CoGe (P-62m, #189)
functional: r²SCAN
volume per atom: 14 Å³/atom